| Crystal | Symmetry | Theory | Result |
|---|---|---|---|
| NbRh3 | Pm-3m | PBEsol+DMFT | electronic heat capacity coefficient γ 5.840 mJ/(mol K²) |
| CoFe6Ir | P4/mmm, no. 123 | r2SCAN | energy above hull 10 meV/atom; cohesive energy 5.12 eV/atom; states at Fermi level 0.31 per eV per atom; unenhanced Sommerfeld coefficient 5.84 mJ/(mol K²); density 10.06 g/cm³; formation energy with spin-orbit coupling -0.140 eV/atom |